Calculated properties

Crystal; Symmetry; Method; Remark; Result
LaGa6; Pm-3m; LDA; -; "unit cell volume (7 atoms) 191.6 Å³; volume per atom 27.37 Å³"
Mg3ZnO4; C2/m; PET-OMat-S (machine-learned potential); -; unit cell volume (16 atoms) 156.5 Å³
Cu2SiSe3; Cc; r2SCAN; -; "unit cell volume 496.4 Å³; number of formula units Z 4"
Li4NH; I4_1/a; SevenNet-0 (machine-learned potential); -; "unit cell volume 235.4 Å³; number of atoms in the cell 24; volume per atom 9.808 Å³"
Ga2Al2As3Bi; Cmm2; r2SCAN; -; unit cell volume (Z = 2) 398.5 Å³
A15 Nb3Rh; -; r2SCAN; -; unit cell volume (8 atoms) 136.2 Å³
Pd2Zn3; R-3m; r2SCAN; -; "unit cell volume (hexagonal axes) 210.7 Å³; number of formula units Z 3"
Sc4SnO2Se; P-6m2; MACE-MPA-0 (machine-learned potential); -; "unit cell volume (8 atoms) 131.2 Å³; volume per atom 16.40 Å³"
Mg2VIr5C2; P4/mbm; PBE; -; unit cell volume (Z = 2) 262.8 Å³
LiFeSn2O6; R3; r2SCAN; not the ground state; "unit cell volume (hexagonal axes) 334.5 Å³; number of formula units Z 3"
Co2NiAl3; P4/mmm; HSE06; -; "unit cell volume 68.06 Å³; number of atoms in the cell 6"
CsRb2I3Br6; C2/m; HSE06; -; "unit cell volume (Z = 2) 979.2 Å³; volume per atom 40.80 Å³"
C13H9N7O8S2Zn; C2/c; r2SCAN+rVV10; -; "unit cell volume 1723 Å³; number of atoms in the cell 160"
LaAlPAs; Cm; r2SCAN; -; "unit cell volume 419.3 Å³; number of atoms in the cell 16"
MoV2; I4_1/amd; PET-OMat-S (machine-learned potential); -; unit cell volume (12 atoms) 172.0 Å³
MgNiF6; Fm-3m; r2SCAN; -; "unit cell volume 418.2 Å³; number of formula units Z 4; volume per atom 13.07 Å³"
Ag2AuGeTe4; I-42m; r2SCAN+rVV10; -; "unit cell volume (16 atoms) 482.9 Å³; volume per atom 30.18 Å³"
Sr2BiTaO6; Amm2; SevenNet-0 (machine-learned potential); -; "unit cell volume 349.2 Å³; number of atoms in the cell 20; volume per atom 17.46 Å³"
Y3CuAl3Ge2; P-62m; r2SCAN; -; "unit cell volume (9 atoms) 176.7 Å³; volume per atom 19.63 Å³"
Ga2AlNP2; Imm2; PBE+D3(BJ); -; unit cell volume (12 atoms) 203.0 Å³
In3BP4; R3m; r2SCAN; -; unit cell volume (hexagonal axes, 24 atoms) 534.5 Å³
Zr2Ag3; I4/mmm; SevenNet-0 (machine-learned potential); -; unit cell volume (10 atoms) 198.6 Å³
InGa2AlP4; Amm2; MACE-MPA-0 (machine-learned potential); -; "unit cell volume 357.1 Å³; number of formula units Z 2"
BaSrYH7; Cm; r2SCAN+rVV10; -; "unit cell volume 278.4 Å³; number of formula units Z 2"